[r2SCAN] Sc5HfN5 [C2/m, No. 12]: mean Bader atomic volume of scandium = 10.3 Å3, mean Bader atomic volume of hafnium = 10.9 Å3, mean Bader atomic volume of nitrogen = 14.0 Å3
[r2SCAN] Hf4GeSb7 [Pm, No. 6]: Hf 5d PDOS at EF (states/eV/Hf atom) = 0.37, Ge 4s PDOS at EF (states/eV/Ge atom) = 0.052, Ge 4p PDOS at EF (states/eV/Ge atom) = 0.13, Sb 5s PDOS at EF (states/eV/Sb atom) = 0.027, Sb 5p PDOS at EF (states/eV/Sb atom) = 0.20
[HSE06] Cu2MgGeTe4 [I-42m, No. 121], antisite Mg on the Cu sublattice: (1+/0) CTL above the VBM = 0.85 eV, (1+/0) CTL below the CBM = 0.03 eV
[r2SCAN] Nd2Rh3Al9 [Cmcm, No. 63]: average volume per atom = 17.1 Å^3/atom
[r2SCAN+rVV10] SrMg2Sb2 [P-3m1, No. 164], for T = 600 K: median phonon mean free path for heat conduction = 21 nm, median vg (heat carriers) = 2.1 km/s, median phonon scattering time for heat-carrying modes = 9.9 ps
[PET-OMat-S (machine-learned potential)] HfSc2Au [P4/mmm]: c44 = 56.24 GPa, frequency of the highest optical mode at Γ in the computed cell = 201.2 1/cm, Poisson's ratio from the Hill-averaged bulk and shear moduli = 0.308, polycrystalline P-wave velocity = 3.805 km/s, aggregate shear-wave velocity VS = 2.005 km/s, Debye temperature ΘD from the average sound velocity = 240.3 K
[r2SCAN] TiRhCu2 [P4/nmm, No. 129]: density = 8.668 g/cc, mean distance to the closest neighbouring atom = 2.516 Å, lattice constant a = 3.121 Å, lattice parameter c = 10.93 Å, average distance from the Rh site to its 10 nearest neighbors = 2.643 Å
[HSE06] Sc2MgSn2 [P4/mbm, No. 127]: computed Eg = 0.00 eV
[r2SCAN] KNpO2(NO3)3 [C2/c, No. 15]: shortest N–O distance = 1.21 Å, shortest Np–O distance = 1.75 Å, shortest K–O distance = 2.82 Å
[r2SCAN with HSE06 band edges] CsMgH3 [R-3m], Ho on Mg's site, site 6c at 0 0 0.38, in equilibrium with the phases into which the crystal would decompose (remark: further charges may be stable): energy of defect formation with the Fermi level at the gap centre = 0.76 eV
[r2SCAN] Ni2.25Cu0.75Pt [Pm-3m, No. 221], random mixed crystal: site-averaged size of the atomic-sphere spin moment on nickel = 0.88 μB, site-averaged size of the atomic-sphere spin moment on platinum = 0.28 μB
[r2SCAN] ZnTi2N3 [R3m]: enthalpy of formation = -1.30 eV/atom
[r2SCAN] Ti3Rh3Ga2 [R3m, No. 160]: Ti 3d orbital occupancy per atom = 2.9, mean energy of the filled titanium 3d states measured from the Fermi level = -2.34 eV, Rh 4d orbital occupancy per atom = 8.3, mean energy of the filled rhodium 4d states measured from the Fermi level = -3.47 eV, Ga 4s orbital occupancy per atom = 1.2, mean energy of the filled gallium 4s states measured from the Fermi level = -7.74 eV
[r2SCAN+rVV10] hexagonal Bi2Ge2Te5: G-modulus = 21.0 GPa, E-modulus = 51.5 GPa, Poisson's ratio σ = 0.23, density = 7.07 g/cc, B = 28.8 GPa, Ranganathan–Ostoja-Starzewski anisotropy index = 1.8; vs experiment: density 7.28 g/cm³ (trigonal, 87 K, from X-ray cell)
[r2SCAN] Hf3TiO8 [P-1, No. 2]: fixed-lattice dE_CBM/dT at 300 K = -0.23 meV/K, zero-point renormalization of the conduction band minimum at fixed lattice parameters = -436 meV, CBM renormalization at 300 K without thermal expansion = -475 meV
[r2SCAN] YIrC [P42/mmc]: B = 116 GPa
[r2SCAN] GdLuS3 [Cmcm, No. 63]: saturation magnetization = 0.73 T
[r2SCAN] ZrSnO4 [Cmmm]: frequency of the strongest IR mode = 339 1/cm, integrated molar absorption coefficient of the strongest IR band = 2287 km/mol, sum of IR intensities = 6650 km/mol, max. polar LO freq. = 751 1/cm
[r2SCAN] SrRhGe3 [P4/nmm, No. 129]: computed Eg = 0.00 eV
[r2SCAN+U] RbPb2PuCl8 [P-1, No. 2]: E_hull = 59 meV/atom, density = 4.23 g/cc
[r2SCAN] Y3CuGeS7 [P63, No. 173], for T = 300 K: median phonon mean free path for heat conduction = 43 nm, median vg (heat carriers) = 2.8 km/s, median phonon scattering time for heat-carrying modes = 12 ps
[r2SCAN] Mg3ZnAl [C2/m, No. 12]: Vzz(Zn) = -0.95 ×10²¹ V/m², EFG asymmetry parameter η at the Zn site = 0.93, magnitude of CQ(Zn) = 2.81 MHz, highest Zn NQR frequency = 0.753 MHz, Vzz(Al) = -0.38 ×10²¹ V/m², EFG asymmetry parameter η at the Al site = 0.91
[optB88-vdW] ScHCl [R-3m, No. 166], neutral missing Cl atom, 24-atom host supercell, chemical potentials taken from the elemental phases (remark: doubtful: it includes the strain energy of another functional's geometry): E_form = 4.53 eV
[r2SCAN+rVV10 shifted to the HSE06 gap] C10H4Cl2N2S [P-1, No. 2]: na(589 nm) = 1.64, refractive index at 13° from [001] at a wavelength of 589 nm = 2.28, RI (λ = 589 nm, close to the ac-plane normal) = 3.72